Crystal	Symmetry	Functional	Remark	Net magnetic moment [μB/formula unit]
SrRh2O6	P-31m	LDA	-	0.00
RhMn3Ag2	Amm2	r2SCAN+rVV10	not the ground state	13.03
Ba3CrNp2O9	P-3m1	r2SCAN	-	2.00
Ti6NiGa2	P-62m	r2SCAN	-	0.00
Mn9Al	P21	r2SCAN	the magnetic order is undecided	0.00
Ti2BN	Cmcm	r2SCAN	-	0.00
Mn2CdZnO4	I-42m	LDA	not the ground state	9.85
Cu2GaAlO4	R-3m	r2SCAN	-	0.00
TlGd4Al3Nb2O16	P21/c	r2SCAN+rVV10	the magnetic order is undecided	0.00
K2OsBr6	Fm-3m	MN15-L	-	2.00
BaRh2Zn3	Cmcm	r2SCAN+rVV10	-	0.00
BaMn2As2	I4/mmm	r2SCAN	-	0.00